DFT results

hexagonal C3InTi4 [P63/mmc] by r²SCAN → unit cell volume (16 atoms) 201.1 Å³
Rb2LiWCl6 [Fm-3m] by r2SCAN+rVV10 → unit cell volume 982.4 Å³, number of formula units Z 4
monoclinic ordered TiI1.5Cl1.5 [Cm] by r2SCAN+U → unit cell volume (16 atoms) 537.0 Å³
SnICl [Pnma] by rev-vdW-DF2 → unit cell volume (Z = 4) 376.0 Å³, volume per atom 31.33 Å³
orthorhombic C2Hf3N [Immm] by r²SCAN → unit cell volume 146.4 Å³, number of atoms in the cell 12
trigonal AlBNP [P3m1] by GGA-PBEsol → unit cell volume 45.71 Å³, number of formula units Z 1, volume per atom 11.43 Å³
V5Fe [P4/mmm] by TM → unit cell volume 75.66 Å³, number of formula units Z 1, volume per atom 12.61 Å³
2H-indium monoarsenide by GGA-PBE → unit cell volume 118.6 Å³, number of atoms in the cell 4, volume per atom 29.64 Å³
SnGe3S2Se2 [R3m] by GGA-PBEsol → unit cell volume (hexagonal axes) 520.1 Å³, number of atoms in the cell 24, volume per atom 21.67 Å³
Ca3Au3In [C2/m] by r²SCAN → unit cell volume 706.7 Å³, number of atoms in the cell 28, volume per atom 25.24 Å³
tetragonal CaPbS2 [I41/amd] by r2SCAN+rVV10 → unit cell volume (16 atoms) 394.7 Å³
Sr3Au2Sn [P4/mmm] by PET-MAD-S 1.6 (machine-learned potential) → unit cell volume 175.2 Å³, number of atoms in the cell 6
monoclinic GeO4W [P21/c] by GGA-PBEsol → unit cell volume 321.1 Å³, number of atoms in the cell 24, volume per atom 13.38 Å³
tetragonal CuO3Y [P-4m2] by r2SCAN+U → unit cell volume (20 atoms) 241.8 Å³, volume per atom 12.09 Å³
NaZnSb2 [Pmmn] by r2SCAN+rVV10 → unit cell volume (8 atoms) 209.0 Å³, volume per atom 26.12 Å³
Ba3ZnSb2O9 [P63/mmc] by r2SCAN+D3 → unit cell volume (30 atoms) 426.6 Å³, volume per atom 14.22 Å³
orthorhombic FePt2Ti [Fmmm] by r2SCAN+rVV10 → unit cell volume 228.7 Å³, number of formula units Z 4
monoclinic MgS3SeZn3 [Cm] by GGA-PBEsol → unit cell volume 333.3 Å³, number of atoms in the cell 16
cubic Al17Cr12 [I-43m] by r²SCAN → unit cell volume (Z = 2) 860.1 Å³
monoclinic C4HfMoZr2 [Cm] by GGA-PBEsol → unit cell volume (16 atoms) 200.3 Å³, volume per atom 12.52 Å³
orthorhombic CMo2Si [Pmm2] by WC → unit cell volume (4 atoms) 50.97 Å³
MnCo2Ge [Fm-3m] by GGA-PBEsol → unit cell volume (16 atoms) 180.7 Å³
rhombohedral Li6O6Os [R-3] by r²SCAN → unit cell volume (hexagonal axes) 361.1 Å³, number of formula units Z 3
cubic ordered Sc0.75Al0.25N [Pm-3m] by WC → unit cell volume (8 atoms) 84.95 Å³, volume per atom 10.62 Å³